Computed values

At the PBE level, hcp lutetium shows a volume of the conventional unit cell of 58.01 Å³ and a number of atoms in the cell of 2.